{"compound": "KScSeS", "space_group": "R3m", "method": "HSE06+D3", "unit cell volume (hexagonal axes) [Å³]": 278.2, "number of atoms in the cell": 12}
{"compound": "V48Ga15BC16", "space_group": "Pmm2", "method": "r2SCAN meta-GGA", "unit cell volume [Å³]": 948.8, "number of atoms in the cell": 80}
{"compound": "SrPb2Te3", "space_group": "P-3m1", "method": "OFR2", "unit cell volume [Å³]": 208.0, "number of formula units Z": 1}
{"compound": "PbAu2F8", "space_group": "I422", "method": "r2SCAN meta-GGA", "unit cell volume (Z = 2) [Å³]": 369.8, "volume per atom [Å³]": 16.81}
{"compound": "SbScO3", "space_group": "R3m", "method": "DFT (PBEsol)", "unit cell volume (hexagonal axes) [Å³]": 217.7, "number of formula units Z": 3}
{"compound": "LaNi2P2", "space_group": "I4/mmm", "method": "DFT-LDA", "unit cell volume (10 atoms) [Å³]": 146.5}
{"compound": "In2Ga5", "space_group": "C2/m", "method": "r2SCAN meta-GGA", "unit cell volume [Å³]": 294.8, "number of formula units Z": 2}
{"compound": "Pt2Al3", "space_group": "P-3m1", "method": "TM", "unit cell volume (Z = 1) [Å³]": 78.85}